Ca2Ir2Si in C2/c
functional: HSE06+SOC
σ/τ (undoped, best-conducting axis, 300 K): 260 ×10¹⁸ per Ω m s
σ/τ (undoped, best-conducting axis, 600 K): 260 ×10¹⁸ per Ω m s
σ/τ (undoped, best-conducting axis, 900 K): 250 ×10¹⁸ per Ω m s
second-largest principal value of intrinsic σ/τ at 300 K: 71 ×10¹⁸ per Ω m s
second-largest principal value of intrinsic σ/τ at 600 K: 72 ×10¹⁸ per Ω m s
second-largest principal value of intrinsic σ/τ at 900 K: 74 ×10¹⁸ per Ω m s